Simulation summary

At the r²SCAN level, monoclinic Al<sub>2</sub>Sr<sub>2</sub>SiO<sub>7</sub> in P2<sub>1</sub>, no. 4 shows an upper-bound estimate of the polarization reversal barrier E<sub>b</sub> of 169 meV per atom, an upper bound on the polar well depth of 98.4 meV per atom, an upper limit of the intrinsic coercive field of 691 MV/cm and an energy of the nonpolar reference structure relative to the polar phase of 98.4 meV per atom.